CeGeKS4 (space group P21) was studied in r2SCAN+rVV10, where its net moment equals 0.1 μB/atom. Cd4InSr5 (space group P4/mmm) was studied in DFT (r2SCAN), where its mean Bader basin volume (Sr) equals 22.5 Å³, its mean Bader basin volume (Cd) equals 43.1 Å³ and its mean Bader basin volume (In) equals 45.5 Å³. Within r2SCAN+rVV10, Au3Ba10I17 (space group P21/m) is found to have a bulk modulus of 24 GPa. The (001) surface of Bi3NbO7 (space group P-1) (ending in half a plane of Bi over O and, on the other side, ending in half a plane of Bi over O, Bi and O) was studied in DFT (r2SCAN), where its mean surface energy equals 0.56 J/m² and its mean tensile surface stress averaged over directions equals -0.3 N/m. Within r2SCAN+U+rVV10, Br8Cs3Fe2 (space group C2/m) is found to have a nearest neighbours (Fe–Br) of 2.39 Å and a nearest neighbours (Cs–Br) of 3.50 Å. AuGeLa3Se7 (space group P63) was studied in hybrid DFT (HSE06), where its theoretical least direct gap equals 2.11 eV, its theoretical band gap with spin-orbit coupling equals 2.01 eV and its theoretical least direct gap with spin-orbit coupling equals 2.03 eV. Within DFT-PBEsol, the (10-11) surface of Ni3InGa2 (space group P6/mmm) (no spin) is found to have a surface energy of 1.7 J/m2. AcIrNiO6 (space group P312) was studied in r2SCAN+U, where its distance to the next valence band of its spin equals 0.03 eV. I41/amd Mg2NF(001) on P42/mnm GeO2(100) was studied in r2SCAN+rVV10 with HSE06 band edges, where its valence offset (film less substrate) equals 3.43 eV and its conduction offset (film less substrate) equals 3.35 eV. Within r2SCAN+rVV10 with HSE06 band edges, YB12(111)/ZnSiO3(100) (remark: this method failed a lab check: a barrier's change between two metals on one substrate) is found to have an electron barrier of 2.20 eV and a hole barrier of 3.35 eV. Within DFT (r2SCAN), Lu2O7Ti2 (space group C2/m) is found to have a lowest optical phonon at the zone centre (negative if imaginary) of 103.2 cm⁻¹. P63/mmc Pt2Si3(0001) on R-3m RbSmS2(10-14) was studied in r2SCAN+rVV10 with HSE06 band edges (remark: this method failed a lab check: a barrier's change between two metals on one substrate; 4f levels left out), where its electron barrier equals 0.79 eV and its hole barrier equals 2.30 eV. Within DFT (r2SCAN), a film of VB on 4H-SiC(000-1) is found to have an interface energy of 3.14 J/m². the ordered Ba0.5Sr0.5Au2 (100) surface (space group Immm) (4.7 Å slab) was studied in DFT (r2SCAN), where its mean distance to the nearest neighbour equals 3.008 Å, its distance between the film's outermost nuclei equals 2.534 Å and its shortest distance between two atoms equals 2.893 Å. CdSnAsP (space group R3m) was studied in r2SCAN+rVV10, where its plasma frequency equals 0.49 eV, its rms Fermi velocity equals 2.38 ×10⁵ m/s, its resistivity times mean free path equals 563 ×10⁻¹⁶ Ω m², its lowest plasma frequency equals 0.32 eV, its highest plasma frequency equals 0.56 eV and its resistivity times mean free path along best axis equals 453 ×10⁻¹⁶ Ω m². FeO16P4Sb3 (space group Pm) was studied in hybrid DFT (HSE06), where its sizes of the largest moments within atomic spheres (Fe) equals 3.95 μB and its sizes of the largest moments within atomic spheres (O) equals 0.12 μB. Within DFT (r2SCAN), Ag6AlAu2 (space group C2/m) is found to have an energy of formation of -0.1 eV/atom. IrMgRuZr (space group F-43m) was studied in DFT (r2SCAN), where its wavelength (dip in reflectance) equals 520 nm and its reflectance (dip in reflectance) equals 35 %. Within r2SCAN+U, SrBi4Fe4TiO15 (space group Cm) is found to have a hole mass (at 4° from the normal to the bc plane) of 0.88 m_e, a hole mass (at 4° from c) of 3.9 m_e and a hole mass (along b) of 11 m_e. Within DFT (r2SCAN), CoMoRh2 (space group Cmcm) is found to have a bulk modulus of 259 GPa. Within r2SCAN+rVV10, ordered Ba0.5Sr0.5Zn (space group R3m) (remark: metallic, and in good metals electrons carry most of the heat) is found to have a bulk over shear modulus of 2.23, a longitudinal sound speed of 2.56 km/s, a transverse sound speed of 1.35 km/s, a mean sound speed of 1.51 km/s, a Debye temperature of 136 K and a minimum lattice thermal conductivity of 0.27 W/(m K). B4O12PrSc3 (space group C2/c) (evaluated at temperature T = 300 K) was studied in DFT (r2SCAN), where its lattice thermal conductivity within one 100 nm grain (a) equals 2.8 W/(m K), its lattice thermal conductivity within one 100 nm grain (b) equals 3.3 W/(m K) and its lattice thermal conductivity within one 100 nm grain (c) equals 2.2 W/(m K). Within hybrid DFT (HSE06), Al8Co3Ni (space group Pm-3m) is found to have an energy of formation of -0.2 eV/atom. AgAlAsAuS4 (space group P1) was studied in hybrid DFT (HSE06) (remark: doubtful: it relaxed to a cell whose proportions differ from the given one's by over 8%), where its volume equals 23 Å³/atom.